DFT results

When β-cadmium indium selenide in I$\bar{4}$ is calculated with HSE06+D3, the volume of the unit cell is 385.4 Å³, the number of formula units Z is 2 and the volume per atom is 27.53 Å³.

We ran GGA-PBE on HfWO5 in Pm and found that its cell volume (Z = 1) is 98.33 Å³.

We ran HSE06 hybrid DFT on Ni8Sn3 in C2/m and found that its unit cell volume is 282.2 Å³, its number of atoms in the cell is 22 and its volume per atom is 12.83 Å³.

We ran PET-OMat-S (machine-learned potential) on PbSi4GeC4 in Cm and found that its unit cell volume (20 atoms) is 273.9 Å³.

When TiNb$_{2}$Si$_{6}$ in C222 is calculated with PET-OMAD-S (machine-learned potential), the unit-cell volume is 255.9 Å³ and the number of formula units Z is 2.

When Pb$_{5}$SnZnS$_{7}$ in R3m is calculated with GGA-PBEsol, the unit cell volume (hexagonal axes) is 1002 Å³ and the number of atoms in the cell is 42.

When WCu7 in Fm-3m is calculated with r2SCAN meta-GGA, the volume of the conventional unit cell (Z = 4) is 392.7 Å³.

We ran GGA-PBEsol on Sr$_{2}$HfSe$_{4}$ in Pbam and found that its volume of the unit cell (14 atoms) is 382.0 Å³ and its volume per atom is 27.29 Å³.

We ran r2SCAN meta-GGA on Ba$_{5}$PbNb$_{2}$S$_{10}$ in Fmm2 and found that its unit cell volume is 1997 Å³, its number of formula units Z is 4 and its volume per atom is 27.73 Å³.

We ran r2SCAN meta-GGA on Rb4CrTe3 in Cmcm and found that its unit cell volume is 1669 Å³ and its number of atoms in the cell is 32.

When Nb$_{2}$WMo in P2/m is calculated with PET-OMat-S (machine-learned potential), the conventional cell volume is 67.99 Å³ and the number of formula units Z is 1.

When Ge$_{7}$Si in P3m1 is calculated with PET-OMat-S (machine-learned potential), the unit-cell volume is 187.3 Å³ and the number of formula units Z is 1.

We ran MACE-MPA-0 (machine-learned potential) on TlTaO3 in Fd-3m and found that its cell volume V is 1247 Å³ and its number of formula units Z is 16.

We ran r2SCAN meta-GGA on CaNi$_{2}$RhGa$_{4}$ in R$\bar{3}$m and found that its volume of the conventional unit cell (hexagonal axes, Z = 3) is 391.2 Å³.

We ran r2SCAN meta-GGA on ScAu in Pm$\bar{3}$m and found that its unit cell volume is 38.70 Å³, its number of formula units Z is 1 and its volume per atom is 19.35 Å³.

We ran r²SCAN+U on NiTi$_{11}$O$_{24}$ in Pmmm and found that its volume of the unit cell is 371.2 Å³ and its number of atoms in the cell is 36.

When Ni$_{7}$PdSn$_{8}$ in P$\bar{1}$ is calculated with r2SCAN meta-GGA, the unit cell volume is 557.1 Å³, the number of atoms in the cell is 32 and the volume per atom is 17.41 Å³.

We ran GGA-PBEsol on EuGaSi in P6$_{3}$/mmc and found that its cell volume is 250.3 Å³ and its number of atoms in the cell is 12.

When CuGe$_{2}$As$_{3}$ in Cc is calculated with PET-OMAD-S (machine-learned potential), the unit cell volume is 523.6 Å³, the number of atoms in the cell is 24 and the volume per atom is 21.82 Å³.

We ran GGA-PBEsol on lithium iodide in Fm$\bar{3}$m and found that its unit cell volume (8 atoms) is 205.6 Å³.

We ran r2SCAN meta-GGA on Ag$_{2}$CdSiS$_{4}$ in Pmn2$_{1}$ and found that its unit-cell volume (16 atoms) is 356.0 Å³ and its volume per atom is 22.25 Å³.

We ran HSE06 hybrid DFT on Fe$_{2}$Pt$_{3}$Ni in C2/m and found that its cell volume is 167.7 Å³, its number of formula units Z is 2 and its volume per atom is 13.97 Å³.

We ran HSE06 hybrid DFT on D022 NbPd3 in I4/mmm and found that its unit cell volume (8 atoms) is 121.0 Å³ and its volume per atom is 15.12 Å³.

When Zr$_{4}$HfSiN$_{2}$ in P$\bar{6}$m2 is calculated with GGA-PBEsol, the unit cell volume (Z = 1) is 129.9 Å³.

We ran r2SCAN meta-GGA on WRh$_{4}$Zn$_{3}$ in P4/mmm and found that its unit cell volume is 109.7 Å³ and its number of formula units Z is 1.

We ran GGA-PBEsol on Cs$_{3}$NaSe$_{4}$ in Immm and found that its unit-cell volume is 612.0 Å³ and its number of atoms in the cell is 16.

When In$_{2}$SnGeO$_{7}$ in Cm is calculated with HSE06 hybrid DFT, the unit cell volume is 304.7 Å³ and the number of formula units Z is 2.

We ran GGA-PBE on rhombohedral germanium selenide in R3m and found that its conventional cell volume (hexagonal axes) is 142.0 Å³ and its number of atoms in the cell is 6.

When V$_{6}$MoSi in Pm$\bar{3}$ is calculated with PET-OMAD-S (machine-learned potential), the unit cell volume (Z = 1) is 105.4 Å³.

We ran GGA-PBEsol on SrFe2HfO6 in R32 and found that its unit cell volume (hexagonal axes, 30 atoms) is 317.5 Å³.

We ran r2SCAN meta-GGA on BiTiNbO$_{6}$ in P1 and found that its volume of the unit cell is 241.9 Å³ and its number of formula units Z is 2.

We ran r²SCAN+rVV10 on Tl2TiO5 in C2/c and found that its unit cell volume (Z = 4) is 407.0 Å³ and its volume per atom is 12.72 Å³.